Simulation summary

Within DFT-r2SCAN, AuGa2InAs4 in Pmm2, No. 25 is found to have a density of states N(E) averaged over approximately EF ± 0.2 eV of 0.294 states/eV per atom.
Ge2TeS in P2_1/m, No. 11 was studied in HSE06 + spin-orbit coupling, where its undoped thermopower at 600 K with ∇T along the direction of best electrical conduction equals 170 μV/K, its undoped thermopower at 900 K with ∇T along the direction of best electrical conduction equals 182 μV/K, its intrinsic thermopower along the second most conductive direction at 600 K equals 442 μV/K and its intrinsic thermopower along the second most conductive direction at 900 K equals 197 μV/K.
Within DFT-r2SCAN, TaNb2B6 in P6/mmm is found to have a zz component of the Ta electric-field-gradient tensor in its principal axis system of 9.35 ×10²¹ V/m², an asymmetry parameter of the electric field gradient at Ta of 0.00, a magnitude of the Ta quadrupole coupling constant of 716 MHz, a highest Ta NQR frequency of 154 MHz, a zz component of the Nb electric-field-gradient tensor in its principal axis system of 4.77 ×10²¹ V/m² and an asymmetry parameter of the electric field gradient at Nb of 0.00.
Within r2SCAN+rVV10, against HSE06's band edges, interstitial N in In4SbAs3 in P-43m, No. 215 is found to have a donor level below the CBM of 0.18 eV and an energy separation between the deepest defect level and the nearest band edge of 0.02 eV.
Within DFT-r2SCAN, an Ag substitutional on Zr in melt-quenched amorphous O66.67Zr33.33 (site-mean value, EF = 0 eV relative to the VBM, reservoirs fcc Ag and hexagonal ω-Zr) (remark: the same calculation in HSE06 failed its lab check; a learned potential made the glass) is found to have a formation energy of the defect with charge 0 of 12.44 eV, a formation energy of the defect with charge -1 of 12.76 eV, a formation energy of the defect with charge -2 of 14.08 eV and a formation energy of the defect with charge -3 of 15.83 eV.
the (100) AuNi4Tb surface in F-43m, No. 216 (Au-terminated, with 2 Ni beneath) was studied in DFT-r2SCAN, where its WF equals 4.89 eV.
Within r2SCAN+D3(BJ), Bi6S2Se2Te5 in C2/m, No. 12 is found to have a cell volume per atom of 32.2 Å^3/atom.
Zr5HfSi4 in P4/m, No. 83 was studied in DFT-r2SCAN, where its second-order elastic constant C11 equals 292 GPa, its second-order elastic constant C12 equals 60.7 GPa, its second-order elastic constant C13 equals 90.6 GPa, its second-order elastic constant C33 equals 202 GPa, its second-order elastic constant C44 equals 114 GPa and its second-order elastic constant C66 equals 89.8 GPa.
Within DFT-r2SCAN, MgAl5 in P1 is found to have a formation energy from the elements of 0.06 eV per atom.
Within DFT-r2SCAN, BaMoO6Se in P2_1/c, No. 14 is found to have a G of 27.5 GPa, a Young's modulus (Y) of 71.3 GPa, a Poisson's ratio ν of 0.29, a mass density of 5.06 g cm⁻³, a bulk modulus B of 56.7 GPa and a universal anisotropy index A^U of 0.40.
Within DFT-r2SCAN, Co2TaAl in P4/mmm is found to have a density of states at the Fermi level with spin-orbit coupling of 0.37 per eV per atom and a spin-orbit-corrected cohesive energy E_coh of 5.46 eV per atom.
Within r2SCAN+U+rVV10, Co2NaKCl6 in C2/c, No. 15 is found to have a max. atomic-sphere spin moment ms of 2.57 μ_B, an average spin splitting in the highest 1 eV of occupied states of 0.025 eV and an average spin splitting in the lowest 1 eV of unoccupied states of 0.006 eV.
Within DFT-r2SCAN, Ta2Eu3N6 in I4/mmm, No. 139 is found to have a density of states at the Fermi level with spin-orbit coupling of 0.87 per eV per atom.
SnMgY2O6 in R3, No. 146 was studied in DFT-r2SCAN, where its second-order elastic constant C15 equals 2.2 GPa.
Within r2SCAN+rVV10 with HSE06 band edges, a P vacancy in PtP2S6 in C2, No. 5 (optimal growth conditions for forming the defect) is found to have a defect formation energy ΔHD,q (q = +1, EF = EV) of 1.31 eV and a defect formation energy ΔHD,q (q = 0, EF = EV) of 1.30 eV.
GaIn4Br5 in I4/m, No. 87 was studied in r2SCAN+rVV10, where its zz component of the In electric-field-gradient tensor in its principal axis system equals 3.15 ×10²¹ V/m², its asymmetry parameter of the electric field gradient at In equals 0.88, its magnitude of the In quadrupole coupling constant equals 58.7 MHz, its highest In NQR frequency equals 9.15 MHz, its zz component of the Ga electric-field-gradient tensor in its principal axis system equals 1.66 ×10²¹ V/m² and its asymmetry parameter of the electric field gradient at Ga equals 0.00.
W5Ti2 in R-3m, No. 166 was studied in DFT-r2SCAN, where its L* value equals 80, its CIELAB a* equals 0.00, its b* (CIELAB color) equals 4 and its C* (CIELAB color) equals 4.
119Sn Mössbauer spectroscopy of Sn3AgSe4 in Cmmm, No. 65 was studied in r2SCAN+rVV10, where its average Mössbauer isomer shift (IS) referenced to CaSnO3 or SnO2 equals 3.38 mm/s.
Within DFT-r2SCAN, IrTiHf in Imma, No. 74 is found to have an unscreened plasma frequency of 3.60 eV, a √⟨v_F²⟩ of 3.57 ×10⁵ m/s, a bulk resistivity × electron mean free path of 14.1 ×10⁻¹⁶ Ω m², a plasma frequency along the direction where it is lowest of 3.17 eV, a ħω_p (max) of 4.04 eV and a ρλ product along the best axis of 11.5 ×10⁻¹⁶ Ω m².
epsilon-InSe in P-6m2 (+1.6% uniaxial strain along [0001]) was studied in rVV10, where its cell volume per atom equals 31.0 Å^3/atom.
Within DFT-r2SCAN, amorphous Si62B32P6 oxide (remark: a learned potential made the glass) is found to have a DC dielectric constant of 3.629.
Within DFT-r2SCAN, zircon-type CrEuO4 is found to have a zz component of the Cr electric-field-gradient tensor in its principal axis system of -3.93 ×10²¹ V/m², an asymmetry parameter of the electric field gradient at Cr of 0.00, a magnitude of the Cr quadrupole coupling constant of 14.3 MHz, a highest Cr NQR frequency of 7.13 MHz, a zz component of the O electric-field-gradient tensor in its principal axis system of 3.57 ×10²¹ V/m² and an asymmetry parameter of the electric field gradient at O of 0.00.
Within DFT-HSE06, In3B2As5 in Imm2 is found to have a cell volume per atom of 21.5 Å^3/atom.
CoAcNaO4 in P2_1/m, No. 11 was studied in r2SCAN+U, where its energy above the convex hull equals 172 meV per atom, its mass density equals 4.84 g cm⁻³ and its SOC-corrected formation energy equals -2.067 eV per atom.
Within r2SCAN+rVV10, RuNaKCl6 in P-31c, No. 163 is found to have an energy above the convex hull of 58 meV per atom, a cohesive energy of 3.26 eV per atom and a mass density of 2.53 g cm⁻³.
Zr2Pd2CuAuIn2 in P-4m2 was studied in DFT-r2SCAN, where its second-order elastic constant C11 equals 211 GPa, its second-order elastic constant C12 equals 80.0 GPa, its second-order elastic constant C13 equals 135 GPa, its second-order elastic constant C33 equals 159 GPa, its second-order elastic constant C44 equals 70.2 GPa and its second-order elastic constant C66 equals 15.5 GPa.
Interstitial H in Rb2SeI2Cl4 in I4/m, No. 87 was studied in r2SCAN+rVV10 with HSE06 band edges, where its 0–0 transition energy for hole capture starting from charge state 0 equals 0.93 eV, its relaxation energy E_rel (hole capture, initial charge 0) equals 0.76 eV, its ⟨ħω⟩ (h⁺ capture, initial q = 0) equals 32 meV and its classical activation barrier to radiationless hole capture at a centre of charge 0 equals 0.01 eV.
Tl2Cu2PuSe4 in C2/m was studied in r2SCAN+rVV10, where its Fermi-level density of states equals 0.34 per eV per atom.
The Ca 2p3/2 photoelectron line of WCa3O6 in P2_1/c, No. 14 was studied in DFT-HSE06, where its EB measured from E_VBM equals 342.48 eV.
PaY2Li2S6 in C2/m, No. 12 was studied in DFT-r2SCAN, where its energy above the convex hull equals 33 meV per atom, its cohesive energy equals 5.26 eV per atom, its mass density equals 4.05 g cm⁻³ and its SOC-corrected formation energy equals -2.033 eV per atom.
Within BLYP, a Tl substitutional on Cd in In2CdO4 in I4_1/amd, No. 141 (substitution level 1/4) (remark: doubtful: it includes the strain energy of another functional's geometry) is found to have a substitution energy E_sub of 1.25 eV.
A Cu substitutional on Mg in α-Bi2Mg3 (2d (1/3, 2/3, z) with z = 0.37) was studied in r2SCAN+rVV10 with HSE06 band edges, where its acceptor level (0/-1) above Ev equals 0.00 eV and its acceptor level (0/-1) below Ec equals 0.24 eV.